Formula; Space group; Case; Theory; Result
gamma-selenious anhydride; -; Se 3d5/2 core level; DFT-HSE06; binding energy from the valence band top 55.62 eV
SrBe2PAs; I4mm, No. 107; -; DFT-PBEsol; "hole mass (harmonic mean over directions) 0.171 m_e; shear modulus (Hill average) 36.77 GPa; Young's modulus (Hill average) 93.99 GPa; elastic constant C11 172.8 GPa; elastic constant C12 11.79 GPa"
manganese(II) orthovanadate (Mn3V2O8); I-4, No. 82; -; r2SCAN+U; electron effective mass 25.00 m_e
Im-3m V(110) on I4/m Nb5Se4(110); -; -; r2SCAN+rVV10; "work of separation 2.74 J/m²; shortest distance across 2.52 Å; contact potential 1.36 eV"